Simulation summary

According to GLLB-SC, ScAlN2 (space group No. 115) has a directional harmonic mean hole mass ⟨1/m_h*⟩⁻¹ of 2.305 m_e.
At the DFT (LDA) level, Al2GaAs3 (space group No. 119) (biaxially strained by +1% in the (110) plane) shows a directional harmonic mean hole mass ⟨1/m_h*⟩⁻¹ of 0.171 m_e, an E(ε) − E(0) of 1.559 meV per atom and an average in-plane stress (tensile positive) of 1.107 GPa.
According to DFT (r2SCAN), rhombohedral germanium(II) telluride has a directional harmonic mean hole mass ⟨1/m_h*⟩⁻¹ of 0.191 m_e. As measured, it has a hole mass of 0.3 m_e (2e+20 carriers per cm³, density-of-states).
At the GFN1-xTB (tight binding) level, anatase titanium(IV) oxide (space group No. 141) (5 GPa) (remark: doubtful) shows a directional harmonic mean hole mass ⟨1/m_h*⟩⁻¹ of 2.646 m_e. Experimentally, TiO2 (anatase, I41/amd) at ambient pressure has a hole mass of 0.8 m_e.
According to revPBE+D3(BJ), AlH3 (aluminum trihydride) (space group No. 167) (5 GPa) has a directional harmonic mean hole mass ⟨1/m_h*⟩⁻¹ of 0.882 m_e.
At the GFN1-xTB (tight binding) level, a sheet of W3S4Se2 (-1.2% equibiaxial in-plane strain) shows a directional harmonic mean hole mass ⟨1/m_h*⟩⁻¹ of 0.755 m_e, an E(ε) − E(0) of 3.721 meV per atom and a mean normal membrane stress (tension positive) of -1.686 N/m.
According to r2SCAN+D3(BJ), BaSrCl4 (space group No. 123) has a directional harmonic mean hole mass ⟨1/m_h*⟩⁻¹ of 1.106 m_e.
According to DFT (r2SCAN), Hf3ZrO8 (space group No. 111) (biaxially strained by -2.25% in the (001) plane) has a directional harmonic mean hole mass ⟨1/m_h*⟩⁻¹ of 1.240 m_e and an average in-plane stress (tensile positive) of -14.43 GPa.
According to DFT (r2SCAN), AlIn3O6 (space group No. 146) has a directional harmonic mean hole mass ⟨1/m_h*⟩⁻¹ of 2.235 m_e.
According to DFT-PBE, rutile GeO2 (space group P42/mnm) has a directional harmonic mean hole mass ⟨1/m_h*⟩⁻¹ of 1.332 m_e.
At the GLLB-SC level, ScCuS2 (space group P3m1) (+0.8% uniaxial strain along [0001]) shows a directional harmonic mean hole mass ⟨1/m_h*⟩⁻¹ of 0.538 m_e.
According to DFT-PBEsol, alpha-rhombohedral elemental boron (-2.4% equibiaxial strain in (10-10), other strain components zero) has a directional harmonic mean hole mass ⟨1/m_h*⟩⁻¹ of 0.268 m_e, an E(ε) − E(0) of 16.38 meV per atom and an average in-plane stress (tensile positive) of -15.90 GPa. Experimentally, unstrained B (β-rhombohedral, R-3m) has a hole mass of 1.8 m_e.
According to DFT-PBE, K2ICl (space group No. 123) has a directional harmonic mean hole mass ⟨1/m_h*⟩⁻¹ of 1.198 m_e and a KCl–KI mixing energy (Fm-3m endmembers as reference) of 48.00 meV per atom.
At the LAK level, Pb2ZrTiO6 (lead zirconate titanate 50/50) (space group No. 123) (remark: doubtful) shows a directional harmonic mean hole mass ⟨1/m_h*⟩⁻¹ of 1.706 m_e.
At the LAK level, AlGaN2 (space group No. 166) (cell parameters taken from ScGaN2) (remark: doubtful) shows a directional harmonic mean hole mass ⟨1/m_h*⟩⁻¹ of 0.784 m_e.
At the WC level, zinc-blende GaP (space group F-43m) shows a directional harmonic mean hole mass ⟨1/m_h*⟩⁻¹ of 0.197 m_e. As measured, it has a hole mass of 0.67 m_e (300 K).